DFT results

Calculations on YCuSnS3 (space group Ama2, no. 40) with r2SCAN yield an average longitudinal optical (LO) phonon energy of 31 meV.